Computed values

Cu6SnGe (Pmm2) / PET-OMAD-S (machine-learned potential) / unit-cell volume 104.1 Å³ / number of formula units Z 1
ThIrP (I4_1md) / r2SCAN meta-GGA / volume of the conventional unit cell 240.6 Å³ / number of atoms in the cell 12
Cu2GaAlSe4 (I-4) / GGA-PBEsol / unit cell volume 342.9 Å³ / number of formula units Z 2
Lu3CAs (Cmcm) / r2SCAN meta-GGA / unit cell volume (Z = 4) 395.5 Å³
In4Sn5 (C2/m) / r2SCAN meta-GGA / volume of the conventional unit cell (18 atoms) 485.5 Å³
SnGe2Si5 (P-42m) / LAK / cell volume V 185.1 Å³ / number of atoms in the cell 8
Zr8O2N7 (P3m1) / r2SCAN meta-GGA / conventional cell volume 208.1 Å³ / number of formula units Z 1
CdIn4Sb4S (R3m) / PET-OMat-S (machine-learned potential) / conventional cell volume (hexagonal axes) 1040 Å³ / number of atoms in the cell 30
V2FePt9 (P4/mmm) / HSE12 (remark: doubtful: the cell isn't fully relaxed) / unit cell volume 177.7 Å³ / number of formula units Z 1 / volume per atom 14.80 Å³
ErOF (P4/nmm) / GGA-PBEsol / volume of the conventional unit cell (Z = 2) 67.59 Å³
TaNi2Si2 (I4/mmm) / DFT-LDA / unit-cell volume 123.3 Å³ / number of atoms in the cell 10
face-centered cubic Au / GGA-PBE / unit cell volume 72.91 Å³ / number of atoms in the cell 4 / volume per atom 18.23 Å³
MgMn4O8 (P-1) / r²SCAN+U / cell volume (Z = 1) 144.2 Å³
Ti2Co3Sn (P-3m1) / r2SCAN meta-GGA / cell volume (12 atoms) 164.9 Å³
α-TiNBr (Pmmn) / r²SCAN+D3 / unit-cell volume 109.1 Å³ / number of atoms in the cell 6
LuCrSe3 (Pnma) / r²SCAN+rVV10 / unit cell volume (Z = 4) 417.6 Å³ / volume per atom 20.88 Å³
ScCu2Ag3 (Imm2) / GGA-PBEsol / volume of the conventional unit cell 189.6 Å³ / number of atoms in the cell 12
Sc9In2GaN3 (P-3m1) / PET-OMat-S (machine-learned potential) / volume of the conventional unit cell 263.6 Å³ / number of atoms in the cell 15
AgHgVO4 (Pnma) / r2SCAN meta-GGA / volume of the unit cell (Z = 4) 400.4 Å³
MgHgS2 (I-42d) / PET-OMat-S (machine-learned potential) / volume of the conventional unit cell (16 atoms) 398.5 Å³
RhMnS4 (P2_1/c) / DFT-LDA / volume of the unit cell 163.9 Å³ / number of atoms in the cell 12
TiMoN2O2 (C2/m) / GGA-PBE / unit cell volume (Z = 4) 308.5 Å³
Cs5Ag5ZnAs4 (P2/m) / r²SCAN+rVV10 / cell volume V (15 atoms) 517.4 Å³ / volume per atom 34.49 Å³
Hg4Zn4Se7Te (P3m1) / PET-OMat-S (machine-learned potential) / conventional cell volume (16 atoms) 444.6 Å³
InGa4P3Sb2 (R3m) / HSE06 hybrid DFT / unit-cell volume (hexagonal axes, 30 atoms) 742.4 Å³
BaSr2Lu2O5Te (I4mm) / BEEF-vdW / unit cell volume (Z = 4) 885.9 Å³
Yb2Pd3Ir (R-3m) / GGA-PBEsol (remark: doubtful: two programs disagree under PBEsol) / unit-cell volume (hexagonal axes, Z = 3) 321.1 Å³
AlB2-type CaSi2 (P6/mmm) / revPBE / volume of the unit cell (3 atoms) 62.73 Å³
YScZrPbB3N (P-6m2) / r2SCAN meta-GGA / unit cell volume (Z = 2) 226.2 Å³
rock-salt ZnO / LDA+U / unit cell volume (Z = 4) 70.52 Å³ / volume per atom 8.816 Å³
Cd3In2O6 (R3m) / GGA-PBEsol / volume of the unit cell (hexagonal axes) 491.0 Å³ / number of formula units Z 3
V2PdN (R3m) / OFR2 / unit cell volume (hexagonal axes) 136.6 Å³ / number of atoms in the cell 12